DFT results

Calculations on NiGaGe [P4/nmm] with PBEsol yield a formation energy of -0.28 eV/atom.